First-principles data

| compound | symmetry | system | theory | result |
|---|---|---|---|---|
| Fm-3m Ag(100) on Fm-3m SrO(100) | - | - | r2SCAN+rVV10 | closest atomic contact across the interface 2.61 Å; potential step due to the interface dipole 1.86 eV |
| SbAsTe₃ | Pm | Pm ordering, 67% unlike pairs | Hartree-Fock | calculated energy gap 3.8 eV |
| NaMnAs | P4/nmm | at 4.5 GPa | DFT-PBEsol | density of states N(E) averaged over approximately EF ± 0.2 eV 0.507 states/eV per atom; degree of spin polarisation around EF 13.33 %; GH 35.38 GPa; Young's modulus E in the Hill approximation 92.17 GPa; C11 118.5 GPa; C12 84.01 GPa |
| ScTi₂Zn₆ | P6/mmm | - | DFT (r2SCAN) | modulus of rigidity 70.5 GPa; Young's modulus 172 GPa; Poisson ratio (ν) 0.22; volumetric mass density 6.29 g/cc; hydrostatic bulk modulus 99.9 GPa; elastic anisotropy (universal index) 0.14 |